Task: estimate the r²SCAN result for cubic PbVO3 (Pm-3m, no. 221).
Answer: magnetic moment per formula unit 1.0 μB